DFT results

According to vdW-DF3-opt2, CuSr (R3̄m) has a conventional cell volume (hexagonal axes) of 357.6 Å³ and a number of atoms in the cell of 12.

According to B1WC, AlCdPSe (R3m) has a conventional cell volume (hexagonal axes, Z = 3) of 281.3 Å³.

At the PET-MAD-S 1.6+D3(BJ) (machine-learned potential) level, F₆HgLi₂Mg (P4/mmm) shows a conventional cell volume of 151.4 Å³ and a number of atoms in the cell of 10.

According to LDA, TlVF6 (R-3m) has a conventional cell volume (hexagonal axes, Z = 3) of 326.6 Å³.

At the MEAM (force field) level, Fe₃Mn (Cmmm) shows a conventional cell volume of 94.82 Å³ and a number of formula units Z of 2.

At the r²SCAN level, Tb6ScMg22 (Fm-3m) shows a conventional cell volume (116 atoms) of 2899 Å³.

At the optB88-vdW level, As₂Ca₂Sr (P3̄m1) shows a conventional cell volume of 152.5 Å³, a number of atoms in the cell of 5 and a volume per atom of 30.50 Å³.

According to OFR2, LiGeP (R3m) has a conventional cell volume (hexagonal axes) of 166.4 Å³ and a number of formula units Z of 3.

According to BEEF-vdW, Ni10AlGaAs2 (I4/mmm) has a conventional cell volume of 349.0 Å³, a number of formula units Z of 2 and a volume per atom of 12.46 Å³.

According to r2SCAN+U, Ni8Sn7V(BO3)16 (R-3) has a conventional cell volume (hexagonal axes) of 2254 Å³ and a number of atoms in the cell of 240.

According to r²SCAN, Na2IrBr5 (P4/mmm) has a conventional cell volume (Z = 1) of 252.4 Å³.

At the r²SCAN level, dihafnium silicide (I4/mcm) shows a conventional cell volume (12 atoms) of 221.5 Å³.

At the PBEsol level, ThY (P4/mmm) shows a conventional cell volume (Z = 1) of 61.10 Å³.

According to r2SCAN+D3(BJ), GeSSe₃Sn (P2₁/m) has a conventional cell volume of 286.8 Å³ and a number of atoms in the cell of 12.

According to PET-OMat-S (machine-learned potential), fcc antimony (Fm3̄m) has a conventional cell volume of 109.6 Å³ and a number of atoms in the cell of 4.

According to PBEsol, MoPd3 (I4/mmm) has a conventional cell volume (Z = 2) of 116.1 Å³.

At the WC level, N₂OSiTi (Cc) shows a conventional cell volume (Z = 4) of 282.9 Å³.

At the SevenNet-0 (machine-learned potential) level, AlPt₂V (Fm3̄m) shows a conventional cell volume (16 atoms) of 240.6 Å³.

At the r2SCAN+rVV10 level, AgAuO₄Sc₂ (Pbcm) shows a conventional cell volume of 436.5 Å³ and a number of atoms in the cell of 32.

At the HSE06 level, calcium peroxide (Pnma) shows a conventional cell volume (24 atoms) of 305.5 Å³ and a volume per atom of 12.73 Å³.

According to rVV10, CdS₂Sn (Amm2) has a conventional cell volume (8 atoms) of 191.4 Å³.

According to r²SCAN, CaO₂Sr (R3̄m) has a conventional cell volume (hexagonal axes) of 186.5 Å³, a number of formula units Z of 3 and a volume per atom of 15.55 Å³.

According to r²SCAN, Ag₃Cl₂Cs₄InTe₄ (C222) has a conventional cell volume (Z = 2) of 988.1 Å³.

At the r²SCAN level, NaNbO₂ (P6₃/mmc) shows a conventional cell volume (8 atoms) of 87.12 Å³.